Calculated properties

PBEsol with spin–orbit coupling gives Sn₂CuBa [Cmcm] a phonon energy below which half of the resistivity at 77 K lies of 7.7 meV.

PBEsol with spin–orbit coupling gives NiAs-type BiPt a phonon energy below which half of the resistivity at 77 K lies of 7.3 meV.

r2SCAN meta-GGA gives LaIr2GeSi [I4mm] a phonon energy below which half of the resistivity at 77 K lies of 13 meV.

r2SCAN meta-GGA gives Sc₅As₄Se [Immm] a phonon energy below which half of the resistivity at 77 K lies of 22 meV.